Calculated properties

Q: What does r²SCAN give for BaPd2Ga2 (P21/c)?
A: The theoretical band-gap energy is 0.0 eV.

Q: What does r²SCAN give for silicon substituting for arsenic ($\mathrm{Si_{As}}$) (site 1 of 2) in TiP-type zirconium monoarsenide (P6$_3$/mmc, no. 194) (substitution level 1/16)?
A: The energy of substitution is 0.9 eV.

Task: estimate the r²SCAN+rVV10 result for AgI (P63/mmc).
Answer: lowest optic-mode frequency ω$_{opt}$,min 47 cm^-1, highest phonon frequency at Γ with the non-analytical term correction 109 cm^-1 and ν(Ag) for oscillation in unison with its own images 56 cm^-1

Task: estimate the r²SCAN result for tetragonal CsAuUNTe (P4/nmm, no. 129).
Answer: density 8.77 g/cm^3, energy above the convex hull of competing phases 48 meV per atom, cohesive energy (E$_{coh}$) 4.49 eV per atom and N(E$_F$) 0.36 per eV per atom

Task: estimate the r²SCAN+rVV10 result for rhombohedral CaOsN$_2$ (R$\bar{3}$m, no. 166) (remark: the magnetic order is undecided).
Answer: highest magnetic moment on any atom 0.97 μ_B, magnetisation μ$_{0M}$ 0.00 T, abs((N_↑ − N_↓)/(N_↑ + N_↓)) at E$_F$ 0.0 % and energy of the lowest non-ferromagnetic order relative to the ferromagnetic state -1 meV per magnetic atom

Q: What does r²SCAN give for orthorhombic NbRuGe (Ima2, no. 46)?
A: The net spin moment is 0.0 Bohr magnetons per atom.

Task: estimate the r²SCAN result for Zr6CoSb2 (P-62m) (wavelength: 633, thickness: 10).
Answer: b* component in CIE L*a*b* color space 6, metric chroma (C*) 7, solar absorptance of a flat surface 45 %, luminous transmittance in daylight (10 nm film) 24 %, hyperbolic bandwidth 0.00 eV and difference in reflectivity between polarization directions at a wavelength of 633 nm 7 points

Task: estimate the HSE06@PBE result for GaAlN2 (P3m1) (+2.4% biaxial strain in the (0001) plane, other dimensions held).
Answer: theoretical E$_g$ (direct) 3.778 eV

Q: What does rev-vdW-DF2 give for SO3Cl2 (P21)?
A: The density is 2.09 g/cm^3 and the energy above the convex hull of competing phases is 110 meV per atom.

Q: What does r²SCAN+rVV10 give for rhombohedral NaZnP (R3m, no. 160)?
A: The net spin moment is 0.0 Bohr magnetons per atom.

Task: estimate the r²SCAN+rVV10 result for rhombohedral CH$_3$NH$_3$F (R3m, no. 160).
Answer: density 1.16 g/cm^3, energy above the convex hull of competing phases 68 meV per atom and cohesive energy (E$_{coh}$) 3.69 eV per atom

Q: What does PBEsol on HSE06 bands + spin-orbit coupling give for zinc telluride (at 2 GPa)?
A: The μ$_n$ (directional avg., T = 300 K) is 1540 cm²/(V s) and the directionally averaged hole mobility at room temperature is 203.3 cm²/(V s).
As measured, ZnTe (F-43m) has a hole mobility of 100 cm²/(V s) (300 K, p-type). As measured, ZnTe (zincblende, F-43m) at ambient pressure has an electron mobility of 340 cm²/(V s) (300 K, intrinsic).

Q: What does r²SCAN give for WPo3O9 (R-3)?
A: The volume per atom is 14 Å3/atom.

Task: estimate the derived from HSE06 and from r²SCAN's bands fitted to HSE06's (with spin-orbit coupling) result for tetragonal NaLiS (P4/nmm, no. 129) (temperature: 300, bands: hse06, carriers: holes, doping: 19).
Answer: theoretical SOC-corrected band gap 4.17 eV

Q: What does HSE give for trigonal In$_2$Al$_2$Sb$_2$O$_7$ (P$\bar{3}$m1, no. 164)?
A: The theoretical minimum vertical gap between the valence and conduction bands is 3.60 eV, the density is 4.44 g/cm^3 and the energy above the convex hull of competing phases is 221 meV per atom.

Task: estimate the PBEsol, Reuss's bound at 300 K result for tetragonal LuZn$_{12}$ (I4/mmm, no. 139).
Answer: B$_R$ (300 K, PBEsol) 89.1 GPa

Task: estimate the GGA-PBE result for the (100) surface plane of tetragonal SnSiO$_4$ (P$\bar{4}$2$_1$m, no. 113) (film thickness 11.3 Å).
Answer: mean nearest-neighbour distance 1.776 Å, height difference between the highest and lowest nuclei in the film 11.10 Å and shortest interatomic distance 1.640 Å

Task: estimate the r²SCAN result for hexagonal MnRhSi (P$\bar{6}$2m, no. 189).
Answer: density 7.45 g/cm^3, energy above the convex hull of competing phases -81 meV per atom, cohesive energy (E$_{coh}$) 5.17 eV per atom and N(E$_F$) 0.25 per eV per atom

Q: What does SevenNet-l3i5 (machine-learned potential) give for trigonal Hf$_2$TaC$_2$N (P$\bar{3}$m1, no. 164)?
A: The bulk modulus K is 268 GPa.

Task: estimate the r²SCAN result for monoclinic Pb$_6$Se$_3$TeS$_2$ (P2, no. 3) (remark: doubtful).
Answer: directionally averaged hole effective mass (harmonic mean) 0.134 m_e

Q: What does r²SCAN give for orthorhombic SrLaBi (Imm2, no. 44)?
A: The theoretical band-gap energy is 0.0 eV.

Task: estimate the WC result for hcp lanthanum (P6$_3$/mmc, no. 194) ((10$\bar{1}$0) plane strained biaxially by -1.5%) (remark: doubtful).
Answer: average band velocity magnitude at E$_F$ 3.007 10⁵ m/s

Task: estimate the r²SCAN+U result for rhombohedral zirconium pyrophosphate (R$\bar{3}$, no. 148).
Answer: formation energy from the elements -2.9 eV per atom

Task: estimate the HSE06, with the vacuum from r²SCAN+rVV10 result for the (100) surface plane of tetragonal beryllium tungstate (I$\bar{4}$, no. 82) (against: GaAs).
Answer: surface HSE06-calculated ionization energy (IE) 9.89 eV and depth of the HSE06 conduction band minimum below the vacuum level 3.62 eV